Calculated properties

Q: What does r2SCAN give for tetragonal RhSrGeN (space group P4/nmm)?
A: The ρλ along the worst axis is 124 ×10⁻¹⁶ Ω m².

Task: estimate the r2SCAN result for orthorhombic RhScSi3 (space group Cmmm).
Answer: ρλ along the worst axis 34.0 ×10⁻¹⁶ Ω m²

Task: estimate the r2SCAN result for tetragonal ZnNi2Fe (space group I4/mmm).
Answer: ρλ along the worst axis 12.6 ×10⁻¹⁶ Ω m² and transport spin polarisation 81 %

Task: estimate the r2SCAN result for tetragonal Zn5Cu2TiHf2 (space group P4/mbm).
Answer: ρλ along the worst axis 36.6 ×10⁻¹⁶ Ω m² and transport spin polarisation -8 %

Task: estimate the r2SCAN result for tetragonal RhEuSi3 (space group I4mm).
Answer: ρλ along the worst axis 33.5 ×10⁻¹⁶ Ω m²

Task: estimate the r2SCAN result for LaMoRuP2 (space group I-4m2).
Answer: ρλ along the worst axis 18.9 ×10⁻¹⁶ Ω m²

Q: What does r2SCAN give for monoclinic FeZrScSi2 (space group C2/m)?
A: The ρλ along the worst axis is 48.2 ×10⁻¹⁶ Ω m².

Task: estimate the r2SCAN result for rhombohedral Zr4AsP3 (space group R-3m).
Answer: ρλ along the worst axis 27.9 ×10⁻¹⁶ Ω m²